HSE06 run on zirconium-oxygen glass (33.3 at.% Zr and 66.7 at.% O), vacant oxygen site, averaged over sites (remark: this method failed its lab check; a learned potential made the glass; the carrier often lies away from the defect) finished: transition level above valence band (0/-2) = 4.70 eV, transition level below conduction band (0/-2) = 0.51 eV, transition level above valence band (+1/-2) = 4.58 eV, transition level below conduction band (+1/-2) = 0.63 eV
HSE06 run on silicon-nitrogen-oxygen glass (40 at.% Si, 40 at.% N and 20 at.% O), holes trapped by the film itself, averaged over sites (remark: this method failed its lab check in oxides; a learned potential made the glass) finished: transition level above valence band (+1/0) = 0.44 eV, transition level below conduction band (+1/0) = 4.25 eV